Simulation summary

With r2SCAN meta-GGA, we obtain for LiCaSn (space group P-6m2) a conventional cell volume of 225.0 Å³ and a number of formula units Z of 3.

Calculations on YSbV2O8 (space group I-4m2) with DFT (PBEsol) yield a unit-cell volume of 319.0 Å³ and a number of atoms in the cell of 24.

With DFT (PBE), we obtain for Al5Sb3As2 (space group I-4m2) a conventional cell volume (20 atoms) of 548.8 Å³ and a volume per atom of 27.44 Å³.

With r2SCAN meta-GGA, we obtain for BaSr5GaBiO2 (space group P4/mmm) a conventional cell volume of 278.6 Å³, a number of formula units Z of 1 and a volume per atom of 27.86 Å³.